First-principles data

Bi3NiLa4S (01-18) surface in R3m by DFT (r2SCAN) (remark: on the Ni side of (01−18), next to Ni) → dissociation barrier of adsorbed H2 (r2SCAN) 0.02 eV, r2SCAN energy of H2 fragments coadsorbed on neighboring sites -0.89 eV